Simulation summary

NaReN$_2$ in P6$_3$/mmc was studied in r²SCAN, where its unit cell volume equals 83.44 Å³, its number of atoms in the cell equals 8 and its volume per atom equals 10.43 Å³.

Within GGA-PBE, Sr$_2$RhO$_2$S$_2$ in I4/mmm is found to have a unit cell volume of 252.8 Å³ and a number of atoms in the cell of 14.

Within r²SCAN, LiBe2BO4 in Pc is found to have a unit cell volume (Z = 2) of 111.7 Å³ and a volume per atom of 6.980 Å³.

Within HSE, Li$_2$CaMgBr$_6$ in R3 is found to have a unit cell volume (hexagonal axes, 30 atoms) of 786.7 Å³.

Within PBE+D3(BJ), SnPtS$_2$Se$_2$ in P2/m is found to have a unit cell volume (6 atoms) of 129.6 Å³.

Within HSE, BaY2ZnO5 in Pnma is found to have a unit cell volume (36 atoms) of 496.1 Å³.

PbS$_2$ in Fd-3m was studied in HSE, where its unit cell volume equals 1259 Å³ and its number of atoms in the cell equals 48.

Within r²SCAN, Hf2MoVN2 in Pm is found to have a unit cell volume (Z = 1) of 78.57 Å³ and a volume per atom of 13.10 Å³.